Calculated properties

Compound  Space group  Functional  Mean O 1s core-level shift due to screening [eV]
tetragonal V₃O₆(AsO₄)  P4̄m2  r2SCAN  1.20